Computed values

crystal, symmetry, theory, incompressibility [GPa]
TiAuB, Cmcm, PET-OMAD-S (machine-learned potential), 190
Cs3Bi2Br6Cl3, P-3m1, r2SCAN+rVV10, 17
Y2NiSn3, Cm, r2SCAN, 78
NiRuBe2, Fm-3m, r2SCAN, 215